compound	space group	method	near-Fermi-level density of states (DOS, window half-width ≈ 0.2 eV) [states/eV per atom]
TaNTe	R-3m	LDA	0.312